DFT results

Crystal, Space group, Functional, Convex hull distance ΔE_hull [meV atom⁻¹], Cohesive energy [eV per atom], Electronic DOS g(EF) [per eV per atom], Bare linear specific-heat coefficient γb [mJ/(mol K²)], Density ρ [g/cm3]
YMg6Ag2, P4/mmm, r2SCAN meta-GGA, 55, 2.34, 0.44, 9.45, 3.72